First-principles data

compound, space group, system, theory, electronic permittivity by independent particles on HSE06's bands
zinc-blende Ge₀.₅Si₀.₅, F4̄3m, wavelength: 365, HSE06 with independent particles, 11.04